Computed values

ZnSb<sub>2</sub> (P2<sub>1</sub>/c) by r²SCAN+rVV10 shifted to the HSE06 gap => refractive index (589 nm, 3° from c) 4.19, index of refraction for b-polarized light (589 nm) 4.30, refractive index at 589 nm for light polarized almost perpendicular to the bc plane 4.42
C<sub>13</sub>H<sub>7</sub>Cl<sub>3</sub>O<sub>3</sub> (P-1) by r²SCAN+rVV10 shifted to the HSE06 gap => refractive index at 589 nm in a direction 43° from the b axis 1.63, principal refractive index at 589 nm (36° from a) 1.99, refractive index at 589 nm in a direction 52° from the b axis 2.21
Ce<sub>2</sub>(CN<sub>2</sub>)NBr (Cmmm) by r²SCAN shifted to the HSE06 gap => refractive index along the a axis at 589 nm 2.85, index of refraction for b-polarized light (589 nm) 2.67, n (E ∥ c, λ = 589 nm) 2.99
LiCrAs<sub>2</sub>O<sub>7</sub> (C2) by r²SCAN+U shifted to the HSE06 gap => principal refractive index at 589 nm (6° from a) 1.82, refractive index at 589 nm approximately along c* 1.85, index of refraction for b-polarized light (589 nm) 1.87
ZnMoPoO<sub>6</sub> (P2<sub>1</sub>2<sub>1</sub>2) by r²SCAN+rVV10 shifted to the HSE06 gap => refractive index along the a axis at 589 nm 2.30, index of refraction for b-polarized light (589 nm) 2.35, n (E ∥ c, λ = 589 nm) 2.19
C<sub>8</sub>H<sub>18</sub>Cd<sub>2</sub>Cl<sub>4</sub>N<sub>2</sub>O<sub>6</sub> (P2<sub>1</sub>/c) by r²SCAN+rVV10 shifted to the HSE06 gap => index of refraction for b-polarized light (589 nm) 1.67, principal refractive index at 589 nm (6° from a) 1.67, refractive index at 589 nm approximately along c* 1.73
Rb2YNpS4 (P2/m) by r²SCAN+rVV10 shifted to the HSE06 gap => refractive index at 589 nm approximately along c* 2.21, principal refractive index at 589 nm (9° from a) 2.48, index of refraction for b-polarized light (589 nm) 2.77
Na<sub>2</sub>In<sub>2</sub>SiS<sub>6</sub> (Cc) by r²SCAN shifted to the HSE06 gap => index of refraction for b-polarized light (589 nm) 2.14, n(589 nm) for E ⊥ bc 2.18, n (E ∥ c, λ = 589 nm) 2.20
TlPb<sub>2</sub>BrCl<sub>4</sub> (C2/m) by r²SCAN shifted to the HSE06 gap + SOC => refractive index (589 nm, 16° from c) 2.28, index of refraction for b-polarized light (589 nm) 2.41, principal refractive index at 589 nm (36° from a) 2.42
HgGe(PO<sub>4</sub>)<sub>2</sub> (C2/m) by r²SCAN shifted to the HSE06 gap => index of refraction for b-polarized light (589 nm) 1.68, refractive index (589 nm, 24° from c) 1.72, principal refractive index at 589 nm (31° from a) 1.78
Rb<sub>3</sub>TlNp<sub>2</sub>S<sub>6</sub> (C2/m) by r²SCAN+rVV10 shifted to the HSE06 gap => refractive index (589 nm, 32° from c) 2.32, refractive index at 589 nm in a direction 11° from the b axis 2.57, principal refractive index at 589 nm (48° from a) 2.84
BaCoF4 (Cc) by r²SCAN+U shifted to the HSE06 gap => index of refraction for b-polarized light (589 nm) 1.54, n (E ∥ c, λ = 589 nm) 1.56, refractive index along the a axis at 589 nm 1.57
KTl<sub>3</sub>Br<sub>6</sub> (P2<sub>1</sub>/c) by r²SCAN+rVV10 shifted to the HSE06 gap => principal refractive index at 589 nm (10° from a) 2.21, refractive index at 589 nm approximately along c* 2.30, index of refraction for b-polarized light (589 nm) 2.46
Ba3SrPa2O9 (C2) by r²SCAN shifted to the HSE06 gap => refractive index (589 nm, 25° from c) 1.94, principal refractive index at 589 nm (24° from a) 1.95, index of refraction for b-polarized light (589 nm) 1.96
Rb2SnP2 (Ibam) by r²SCAN+rVV10 shifted to the HSE06 gap => refractive index along the a axis at 589 nm 2.53, index of refraction for b-polarized light (589 nm) 2.58, n (E ∥ c, λ = 589 nm) 2.89
CaNbSi<sub>2</sub>O<sub>7</sub> (C2) by r²SCAN shifted to the HSE06 gap => refractive index (589 nm, 32° from c) 1.89, principal refractive index at 589 nm (22° from a) 1.94, index of refraction for b-polarized light (589 nm) 1.95
LiWBr<sub>6</sub> (C2/m) by r²SCAN+U+rVV10 shifted to the HSE06 gap => refractive index (589 nm, 50° from c) 2.50, principal refractive index at 589 nm (28° from a) 2.61, index of refraction for b-polarized light (589 nm) 2.59
C<sub>26</sub>H<sub>26</sub>Br<sub>2</sub>CuN<sub>6</sub>O<sub>2</sub>S<sub>2</sub> (P-1) by r²SCAN+rVV10 shifted to the HSE06 gap => principal refractive index at 589 nm (52° from a) 1.69, principal refractive index at 589 nm (42° from a) 1.85, refractive index at 589 nm in a direction 37° from the b axis 2.01
cesium uranyl chloride (Cs<sub>2</sub>UO<sub>2</sub>Cl<sub>4</sub>) (C2/m) by r²SCAN shifted to the HSE06 gap + SOC => refractive index (589 nm, 45° from c) 1.73, principal refractive index at 589 nm (33° from a) 1.75, index of refraction for b-polarized light (589 nm) 1.76 [observed: refractive index = 1.608 (at 589 nm, least principal value)]
CaCrO3 (Pnma) by r²SCAN+U shifted to the HSE06 gap => refractive index along the a axis at 589 nm 2.84, index of refraction for b-polarized light (589 nm) 3.22, n (E ∥ c, λ = 589 nm) 3.09
Cs4Y3UTe8 (R-3m) by r²SCAN+rVV10 shifted to the HSE06 gap => n(E ⊥ c) at 589 nm 2.41, n (E ∥ c, λ = 589 nm) 2.40
Sr<sub>2</sub>Pb<sub>2</sub>GdCu<sub>3</sub>O<sub>8</sub> (P4/mmm) by r²SCAN shifted to the HSE06 gap => n(E ⊥ c) at 589 nm 2.77, n (E ∥ c, λ = 589 nm) 2.49
C6H8FeKN3O10 (P2/c) by r²SCAN+U+rVV10 shifted to the HSE06 gap => index of refraction for b-polarized light (589 nm) 0.43, refractive index (589 nm, 50° from c) 1.46, principal refractive index at 589 nm (34° from a) 1.71
PbMgSn<sub>2</sub>Cl<sub>8</sub> (P2/m) by r²SCAN+rVV10 shifted to the HSE06 gap => n (E ∥ c, λ = 589 nm) 2.11, refractive index along the a axis at 589 nm 2.11, index of refraction for b-polarized light (589 nm) 2.14
Nb2FeRuAs2 (No. 6) by r²SCAN shifted to the HSE06 gap => principal refractive index at 589 nm (37° from a) 5.58, index of refraction for b-polarized light (589 nm) 5.61, refractive index (589 nm, 27° from c) 5.62
SrLa3MgAlO8 (Amm2) by r²SCAN shifted to the HSE06 gap => refractive index along the a axis at 589 nm 2.01, index of refraction for b-polarized light (589 nm) 2.01, n (E ∥ c, λ = 589 nm) 2.07
NaBa<sub>3</sub>Y<sub>3</sub>Si<sub>6</sub>O<sub>20</sub> (Ama2) by r²SCAN shifted to the HSE06 gap => refractive index along the a axis at 589 nm 1.68, index of refraction for b-polarized light (589 nm) 1.69, n (E ∥ c, λ = 589 nm) 1.69
Ba2V5O8(PO4)4 (Cm) by r²SCAN+U shifted to the HSE06 gap => refractive index at 589 nm for light polarized almost perpendicular to the bc plane 1.74, index of refraction for b-polarized light (589 nm) 1.92, refractive index (589 nm, 8° from c) 2.18
Mn<sub>3</sub>Sc<sub>3</sub>Se<sub>8</sub> (R-3m) by r²SCAN shifted to the HSE06 gap => n(E ⊥ c) at 589 nm 2.73, n (E ∥ c, λ = 589 nm) 2.83
AgFe(CO<sub>3</sub>)<sub>2</sub> (R-3) by r²SCAN+U shifted to the HSE06 gap => n(E ⊥ c) at 589 nm 2.21, n (E ∥ c, λ = 589 nm) 2.00
BiGaO<sub>3</sub> (Cm) by r²SCAN shifted to the HSE06 gap + SOC => refractive index (589 nm, 15° from c) 2.22, index of refraction for b-polarized light (589 nm) 2.41, principal refractive index at 589 nm (18° from a) 2.41
ordered Cs<sub>0.5</sub>K<sub>0.5</sub>I (R-3m) by r²SCAN+rVV10 shifted to the HSE06 gap => n(E ⊥ c) at 589 nm 1.75, n (E ∥ c, λ = 589 nm) 1.76